{"formula": "rubidium tetraperoxotantalate", "sg": "I-42m", "xc": "r2SCAN", "remark": "signs depend on the cell's orientation", "piezoelectric strain coefficient (d14) [pC/N]": -8.9, "piezoelectric strain coefficient (d36) [pC/N]": -26.7}
{"formula": "MgHfIrAl", "sg": "F-43m", "xc": "r2SCAN", "remark": "signs depend on the cell's orientation", "piezoelectric strain coefficient (d14) [pC/N]": 10.6}
{"formula": "Mg3Se2S", "sg": "Cc", "xc": "r²SCAN+rVV10 and r²SCAN", "remark": "signs depend on the cell's orientation", "piezoelectric strain coefficient (d11) [pC/N]": 4.1, "piezoelectric strain coefficient (d12) [pC/N]": -4.1, "piezoelectric strain coefficient (d13) [pC/N]": 0.0, "piezoelectric strain coefficient (d15) [pC/N]": 5.6, "piezoelectric strain coefficient (d24) [pC/N]": 5.9, "piezoelectric strain coefficient (d26) [pC/N]": -8.1}
{"formula": "Cu2Sr2SeSF2", "sg": "P4mm", "xc": "r2SCAN", "remark": "signs depend on the cell's orientation", "piezoelectric strain coefficient (d15) [pC/N]": 3.5, "piezoelectric strain coefficient (d31) [pC/N]": 0.7, "piezoelectric strain coefficient (d33) [pC/N]": 0.1}
{"formula": "α-aluminum arsenate", "xc": "r2SCAN", "remark": "signs depend on the cell's orientation", "piezoelectric strain coefficient (d11) [pC/N]": 4.6, "piezoelectric strain coefficient (d14) [pC/N]": 1.3}
{"formula": "Mg3Ga2S6", "sg": "R3", "xc": "r2SCAN", "remark": "signs depend on the cell's orientation", "piezoelectric strain coefficient (d11) [pC/N]": -2.1, "piezoelectric strain coefficient (d14) [pC/N]": 1.2, "piezoelectric strain coefficient (d15) [pC/N]": -9.3, "piezoelectric strain coefficient (d22) [pC/N]": 0.1, "piezoelectric strain coefficient (d31) [pC/N]": -3.0, "piezoelectric strain coefficient (d33) [pC/N]": 4.6}
{"formula": "MnFeV4O12", "sg": "C2", "xc": "r²SCAN+U and HSE06", "remark": "signs depend on the cell's orientation", "piezoelectric strain coefficient (d14) [pC/N]": -1.6, "piezoelectric strain coefficient (d16) [pC/N]": 2.7, "piezoelectric strain coefficient (d21) [pC/N]": 0.0, "piezoelectric strain coefficient (d22) [pC/N]": -1.1, "piezoelectric strain coefficient (d23) [pC/N]": 0.2, "piezoelectric strain coefficient (d25) [pC/N]": 0.5}
{"formula": "InYSe3", "sg": "R3m", "xc": "r²SCAN+rVV10 and r²SCAN", "remark": "signs depend on the cell's orientation", "piezoelectric strain coefficient (d15) [pC/N]": 1.7, "piezoelectric strain coefficient (d22) [pC/N]": 2.6, "piezoelectric strain coefficient (d31) [pC/N]": 2.0, "piezoelectric strain coefficient (d33) [pC/N]": -17.8}